formula  symmetry  method  remark  net moment per formula unit [μB]
hexagonal Co2CsF9K2  P6_3/mmc, hexagonal  PBE+U  another spin order may be lower  7.99
tetragonal N2SrTi  P4/nmm, tetragonal  DFT (r2SCAN)  -  0.00
SrIr2Ge2  I4/mmm  DFT (PBEsol)  -  0.00
TaMn2Pt3Sb3  Imm2  DFT (r2SCAN)  -  0.00